Simulation summary

We ran r2SCAN+SOC on holes in MgZn(SO4)2 (P21/c) and found that its Seebeck coefficient at 600 K and a carrier concentration of 1e+18 cm⁻³ is 832 μV K⁻¹, its Seebeck coefficient at 600 K and a carrier concentration of 1e+19 cm⁻³ is 634 μV K⁻¹, its Seebeck coefficient at 600 K and a carrier concentration of 1e+20 cm⁻³ is 435 μV K⁻¹ and its Seebeck coefficient at 600 K and a carrier concentration of 1e+21 cm⁻³ is 236 μV K⁻¹.